Computed values

DFT (r2SCAN) run on manganese cobalt phosphide MnCoP2 (Pmn2_1, No. 31) finished: distance to the convex hull = 69 meV per atom, E_coh = 4.20 eV per atom, D(EF) = 0.62 per eV per atom, bare Sommerfeld coefficient = 5.80 mJ/(mol K²), density = 6.26 g/cm3